DFT results

With HSE06 + spin-orbit coupling, we obtain for conduction electrons in SrYSi<sub>4</sub>N<sub>7</sub> in #186 an absolute Seebeck coefficient S(T = 900 K) at doping level N = 1e+18 cm⁻³ of -603 μV K⁻¹, an absolute Seebeck coefficient S(T = 900 K) at doping level N = 1e+19 cm⁻³ of -407 μV K⁻¹, an absolute Seebeck coefficient S(T = 900 K) at doping level N = 1e+20 cm⁻³ of -229 μV K⁻¹ and an absolute Seebeck coefficient S(T = 900 K) at doping level N = 1e+21 cm⁻³ of -97 μV K⁻¹.
With r2SCAN, we obtain for SrAg<sub>10</sub>In<sub>2</sub> in #69 an ε<sub>2</sub>^inter(3 eV) of 3.4 and an ε<sub>2</sub>^inter(5 eV) of 3.8.
With r2SCAN, we obtain for CaBiO<sub>2</sub>Cl in #11 (at 600 K) a frequency at 50% cumulative lattice thermal conductivity for 100 nm grains of 54 cm-1 and a frequency at 90% cumulative lattice thermal conductivity for 100 nm grains of 369 cm-1.
Calculations on MnCoB<sub>2</sub> in #31 with r²SCAN + spin-orbit coupling yield a Co orbital moment for magnetization along the c axis of 0.025 μ_B.